DFT results

* monoclinic Bi2La6Sb3Se(0 0 1) (C2/m), outermost layer La, subsurface Bi, La and Sb: r²SCAN+rVV10 work function 2.99 eV
* Y6RuRh5 (Cmmm), (021) surface, ending in half a plane of Rh over Y, Rh, Y, Rh, Y, Rh, Y and Ru: DFT-r2SCAN work function 3.12 eV
* rhombohedral Mo3Sb2V3(10-11) (R32), outermost layer VMoSb, subsurface Mo: DFT-r2SCAN work function 4.23 eV
* half-Heusler NiSnTh(1 0 0), outermost layer ThSn, subsurface Ni: DFT-r2SCAN work function 3.34 eV
* HoHfB4 (P6/mmm), (11-24) surface: DFT-r2SCAN work function 3.47 eV
* hexagonal CuInY(10-10) (P-62m), outermost layer half a plane of CuInY, subsurface In: DFT-r2SCAN work function 3.91 eV
* four-layer hexagonal BaO3Ru(0001), outermost layer BaO3, subsurface Ru: DFT-r2SCAN work function 3.58 eV
* hexagonal AsRhZr(10-10) (P-62m), film thickness 17.2 Å: DFT-PBEsol (remark: doubtful: the cell's symmetry or starting geometry may have kept it from a lower structure) work function 3.60 eV
* orthorhombic O5Sr2Ti2(0 1 0) (Imma), outermost layer O, subsurface Sr: DFT-r2SCAN work function 1.00 eV
* cubic Ba2BiGaO6(3 1 1) (Fm-3m): r²SCAN+rVV10 work function 4.17 eV
* Heusler FeRu2Si(1 1 0), outermost layer FeRu2Si, subsurface FeRu2Si: DFT-r2SCAN work function 4.66 eV
* monoclinic Co3Si2U(1 1 -3) (C2/m): r²SCAN+rVV10 work function 4.27 eV
* trigonal Mg2Pd2Sc(11-20) (P-3m1), film thickness 9.0 Å: DFT-PBEsol work function 3.78 eV
* LaZnSn (P63/mmc), (10-14) surface: r²SCAN+rVV10 work function 3.75 eV
* Sn4Ge (Imma), (015) surface: DFT-r2SCAN work function 4.62 eV
* tetragonal BiLaPd6(1 0 0) (P4/mmm), outermost layer 4 Pd, subsurface LaPd2Bi: DFT-r2SCAN work function 4.71 eV